DFT results

Compound; Space group; Method; Spin moment per Ir atom [Bohr magnetons]
ZrIr; Pm-3m; HSE06+D3; 0.34